Simulation summary

Calculations on monoclinic PdVSe4 in Cm, #8 with r2SCAN+SOC yield a spin magnetisation of 0.09 T.

With r2SCAN, we obtain for MgRh3 in Imm2 a computed band gap of 0.0 eV.

Calculations on tetragonal Fe8Ga in I4/mmm, #139 with phonons alone in PBEsol, with the spins held in order, at 300 K yield a phonon-limited mean free path of electrons at 300 K of 6.27 nm and a phonon-limited resistivity at 300 K of 20.17 μΩ cm.

Calculations on tetragonal KBrF4 in I4/mcm, #140 with r2SCAN yield a mean on site force constant (K) of 41 N/m, a mean on site force constant (Br) of 367 N/m and a mean on site force constant (F) of 91 N/m.

Calculations on hexagonal Mg2IrGe in P63/mmc, #194 with r2SCAN yield a resistivity times mean free path along worst axis of 107 ×10⁻¹⁶ Ω m².

With r2SCAN, we obtain for LaFe2Al9 in I41/amd a field gradient Vzz (La) of -6.92 ×10²¹ V/m², a field gradient's asymmetry (La) of 0.00, a quadrupole coupling size (La) of 34.5 MHz, a highest NQR line (La) of 7.39 MHz, a field gradient Vzz (Fe) of 3.78 ×10²¹ V/m² and a field gradient's asymmetry (Fe) of 0.44.

With r2SCAN with HSE06 band edges, we obtain for Al on Zn's site in Zn4Se3S in R3m (site 3a at 0 0 0, in the growth that favours it most) a formation energy with Fermi level at valence band top (charge +1) of -1.40 eV, a formation energy with Fermi level at valence band top (charge 0) of 1.05 eV and a formation energy with Fermi level at valence band top (charge -1) of 4.15 eV.

With r2SCAN+SOC, we obtain for Tl2PbCeSe4 in P2/m a valence spin splitting of 0.00 meV, a valence spin splitting coefficient α of 0.00 eV Å, a conduction spin splitting of 0.00 meV and a conduction spin splitting coefficient α of 0.00 eV Å.